Simulation summary

K2NbO3F (I4mm)
functional: r2SCAN meta-GGA
m_e* in the ab plane: 0.31 m_e

GaCdBr₅ (C2/c)
functional: r2SCAN+rVV10
electron effective mass along a direction 3° from the reciprocal axis c*: 0.25 m_e
electron effective mass at 3° from the a axis: 0.36 m_e
effective electron mass in the b direction: 0.42 m_e

SnZr₂Ca₃N₆ (C2/m)
functional: r2SCAN meta-GGA
effective electron mass in the b direction: 0.29 m_e
conduction-band effective mass at 4° from [101]: 0.44 m_e
conduction-band effective mass at 6° from [101̄]: 1.1 m_e

TlUCl6 (C2/m)
functional: r2SCAN+rVV10
electron mass parallel to the a-axis: 2.6 m_e
effective electron mass in the b direction: 30 m_e

BaYAuSe3 (P21/m)
functional: r2SCAN+rVV10
effective electron mass in the b direction: 0.31 m_e
electron mass parallel to the a-axis: 0.33 m_e
out-of-plane (⊥ ab) electron effective mass m*: 2.4 m_e

TiLi₃KO₄ (P1̄)
functional: r2SCAN meta-GGA
conduction-band effective mass at 25° from [11̄1]: 18 m_e
conduction-band effective mass at 16° from [111̄]: 30 m_e

In₂CuAgS₄ (I4̄2m)
functional: r2SCAN meta-GGA
m_e* in the ab plane: 0.10 m_e
electron effective mass along c: 0.12 m_e

dicobalt diphosphate (C2/c)
functional: r2SCAN+U
effective electron mass in the b direction: 16 m_e
electron mass parallel to the a-axis: 23 m_e

Ir₂PdS₄ (Pnma)
functional: r2SCAN meta-GGA
effective electron mass in the b direction: 0.68 m_e
electron mass parallel to the a-axis: 0.99 m_e
electron effective mass along c: 1.5 m_e

Cs₃BiAs₂O₈ (P3̄m1)
functional: r2SCAN meta-GGA
m_e* in the ab plane: 0.34 m_e
electron effective mass along c: 2.6 m_e

Ga2AsS4 (P4/nnc)
functional: r2SCAN meta-GGA
m_e* in the ab plane: 3.1 m_e
electron effective mass along c: 3.5 m_e

UMg₂K₃Se₆ (C2/m)
functional: r2SCAN+rVV10
effective electron mass in the b direction: 5.0 m_e
electron mass parallel to the a-axis: 8.1 m_e
out-of-plane (⊥ ab) electron effective mass m*: 18 m_e

K2BaRuO4 (I-4m2)
functional: r2SCAN meta-GGA
m_e* in the ab plane: 1.2 m_e
electron effective mass along c: 2.2 m_e

OsMnLiO₆ (C2)
functional: r2SCAN meta-GGA
m_e* at 9° from the (100) plane normal: 2.6 m_e
m_e* at 9° from c: 6.4 m_e
effective electron mass in the b direction: 8.0 m_e

Co₂MnV₃P₆O₂₄ (P1)
functional: r2SCAN+U
m_e* at 9° from c: 8.2 m_e
m_e* at 14° from the (100) plane normal: 23 m_e
conduction-band effective mass at 23° from [11̄0]: 43 m_e

AgTlKCl₃ (P2₁/m)
functional: r2SCAN+rVV10
electron effective mass along c: 0.49 m_e
effective electron mass in the b direction: 0.74 m_e

TiGaBa₂S₅ (Cmc2₁)
functional: r2SCAN+rVV10
electron mass parallel to the a-axis: 0.63 m_e
electron effective mass along c: 1.4 m_e
effective electron mass in the b direction: 3.3 m_e

W₂AcNaO₈ (I4̄)
functional: r2SCAN meta-GGA
m_e* in the ab plane: 1.7 m_e

CsSrTaO4 (P21/m)
functional: r2SCAN meta-GGA
effective electron mass in the b direction: 0.49 m_e
m_e* at 11° from the (100) plane normal: 0.50 m_e
m_e* at 11° from c: 0.67 m_e

MnSc2UO8 (Cmmm)
functional: r2SCAN+U
electron effective mass along c: 1.5 m_e
electron mass parallel to the a-axis: 2.9 m_e
effective electron mass in the b direction: 2.9 m_e

LiCrAs2O7 (C2)
functional: r2SCAN+U
electron effective mass along a direction 16° from the reciprocal axis c*: 1.4 m_e
electron effective mass at 16° from the a axis: 2.2 m_e
effective electron mass in the b direction: 2.7 m_e

Nb₃YS₆ (P6₃/mcm)
functional: r2SCAN meta-GGA
m_e* in the ab plane: 0.61 m_e
electron effective mass along c: 0.42 m_e

MoNd₂Te₄O₁₄ (P1̄)
functional: r2SCAN meta-GGA
m_e* at 9° from the (100) plane normal: 1.2 m_e
conduction-band effective mass at 20° from [11̄1]: 2.3 m_e
conduction-band effective mass at 22° from [011]: 8.0 m_e

plumbic oxide (P2₁/m)
functional: r2SCAN+rVV10
m_e* at 2° from the (100) plane normal: 7.8 m_e
effective electron mass in the b direction: 8.2 m_e
m_e* at 2° from c: 21 m_e